Rb₂Np₃RuO₁₂ in P1̄, #2 / r²SCAN+U / electric field gradient (EFG) Vzz at rubidium nuclei: 0.31 ×10²¹ V/m² / (Vxx − Vyy)/Vzz at the Rb site: 0.30 / Rb quadrupolar coupling constant CQ (absolute value): 1.00 MHz / frequency of the uppermost Rb NQR line: 0.507 MHz / electric field gradient (EFG) Vzz at ruthenium nuclei: 8.14 ×10²¹ V/m² / (Vxx − Vyy)/Vzz at the Ru site: 0.19